Computed values

With r2SCAN+U, we obtain for orthorhombic Cu1 O6 Pt2 Rh1 in Cmmm an unscreened Drude ħω_p of 2.34 eV, a lowest of the three principal unscreened plasma energies of 1.16 eV, a lowest-energy plasmon of 1.18 eV, a transparency window width above the plasmon energy of 0.00 eV, a total solar absorptance of an opaque surface of 64 % and a visible light transmittance of a 10 nm film of 50 %.
Calculations on Sr2CaF6 in Immm with r²SCAN yield an energy above the hull (EAH) of 12 meV atom⁻¹, an atomisation energy per atom of 5.45 eV per atom and a D<sub>calc</sub> of 3.99 g/cm^3.